Task: estimate the r2SCAN result for BaCa6Mg6 (Immm).
Answer: shear modulus 12.2 GPa, Young's modulus 31.2 GPa, Poisson ratio 0.28, density 1.95 g/cm³, hydrostatic bulk modulus 23.7 GPa and universal anisotropy index 0.53